formula; symmetry; theory; result
Ba₃Mg₄Zn₄; Immm; r2SCAN; "electrons per atom (filled shells, Ba 5p) 6.0; band centre from the Fermi level (filled shells, Ba 5p) -14.02 eV; electrons per atom (filled shells, Zn 3d) 10; band centre from the Fermi level (filled shells, Zn 3d) -7.33 eV"
C18H12N2O4Zn; P-1; r²SCAN+rVV10; "electrons per atom (filled shells, C 2p) 2.7; band centre from the valence band top (filled shells, C 2p) -4.87 eV; electrons per atom (filled shells, O 2p) 4.8; band centre from the valence band top (filled shells, O 2p) -2.86 eV"